Computed values

Q: What does PET-OMAD-S (machine-learned potential) give for Sr3CaSi8 (space group C222)?
A: The unit cell volume (24 atoms) is 516.3 Å³.

Task: estimate the DFT (PBEsol) result for Pd$_6$Ni$_2$AgSn$_3$ (space group C2/m).
Answer: unit cell volume (24 atoms) 365.6 Å³ and volume per atom 15.23 Å³

Q: What does DFT (PBEsol) give for Mg$_3$Sc$_4$Hf (space group P4/mmm)?
A: The unit cell volume (8 atoms) is 181.5 Å³.

Q: What does PET-MAD-S 1.6 (machine-learned potential) give for Mg3In3Si2 (space group Pm)?
A: The unit cell volume is 178.7 Å³ and the number of formula units Z is 1.

Q: What does PET-OMat-S (machine-learned potential) give for TlAlTi$_2$S$_6$ (space group Pmm2) (remark: doubtful: it relaxed to a cell whose proportions differ from the given one's by over 8%)?
A: The unit cell volume is 271.7 Å³, the number of atoms in the cell is 10 and the volume per atom is 27.17 Å³.

Task: estimate the r2SCAN meta-GGA result for Sr2Pd2Pt (space group Immm).
Answer: unit cell volume (10 atoms) 231.2 Å³

Q: What does PET-OMAD-S+D3(BJ) (machine-learned potential) give for ordered AlAs$_{0.5}$Sb$_{0.5}$ (space group P$\bar{4}$m2)?
A: The unit cell volume is 100.4 Å³ and the number of atoms in the cell is 4.

Q: What does r²SCAN+rVV10 give for Pd$_5$AgSn$_3$ (space group P6$_3$/mcm)?
A: The unit cell volume (18 atoms) is 303.4 Å³ and the volume per atom is 16.86 Å³.

Q: What does WC give for RbBr (space group P6$_3$/mmc)?
A: The unit cell volume (Z = 2) is 161.4 Å³ and the volume per atom is 40.34 Å³.

Task: estimate the MACE-MPA-0 (machine-learned potential) result for MoO$_3$ (space group P6$_3$22).
Answer: unit cell volume (8 atoms) 97.99 Å³

Task: estimate the r²SCAN+rVV10 result for SnNbSe$_4$ (space group C2/m).
Answer: unit cell volume (12 atoms) 305.5 Å³ and volume per atom 25.46 Å³

Task: estimate the r2SCAN meta-GGA result for CsPdF$_3$ (space group P6$_3$/mmc).
Answer: unit cell volume (Z = 2) 194.6 Å³

Q: What does HISS give for La2Sb (space group P4/nmm)?
A: The unit cell volume (6 atoms) is 201.0 Å³ and the volume per atom is 33.51 Å³.

Q: What does r2SCAN meta-GGA give for Sc2Co3Si5 (space group C2/c)?
A: The unit cell volume is 542.0 Å³, the number of formula units Z is 4 and the volume per atom is 13.55 Å³.

Task: estimate the DFT-LDA result for HfPd$_5$Al (space group P4/mmm).
Answer: unit cell volume 106.7 Å³ and number of atoms in the cell 7

Q: What does HSE06 hybrid DFT give for Mg3ZnTe4 (space group Pmn21)?
A: The unit cell volume (16 atoms) is 521.1 Å³.

Q: What does r²SCAN+SOC give for BaRhIrSn$_2$ (space group I$\bar{4}$m2)?
A: The unit cell volume (Z = 2) is 241.8 Å³ and the volume per atom is 24.18 Å³.

Q: What does r2SCAN meta-GGA give for HfNiSi$_2$ (space group P4/nmm)?
A: The unit cell volume is 118.1 Å³ and the number of atoms in the cell is 8.

Q: What does DFT (PBEsol) give for Al$_5$In$_3$O$_{12}$ (space group P1)?
A: The unit cell volume is 191.0 Å³ and the number of formula units Z is 1.

Task: estimate the OFR2 result for Mo$_2$Nb$_2$CN (space group P3m1).
Answer: unit cell volume 78.10 Å³, number of atoms in the cell 6 and volume per atom 13.02 Å³

Q: What does SevenNet-l3i5 (machine-learned potential) give for CuRh3Al4 (space group Pmmm)?
A: The unit cell volume is 108.3 Å³ and the number of formula units Z is 1.

Task: estimate the DFT-LDA result for AlB (space group R3m).
Answer: unit cell volume (hexagonal axes, 12 atoms) 130.9 Å³

Task: estimate the HSE06+D3 result for PdP2 (space group C2/c).
Answer: unit cell volume 191.0 Å³ and number of formula units Z 4

Q: What does HSE06 hybrid DFT give for VPd2Pt (space group P4/mmm)?
A: The unit cell volume is 58.78 Å³, the number of formula units Z is 1 and the volume per atom is 14.70 Å³.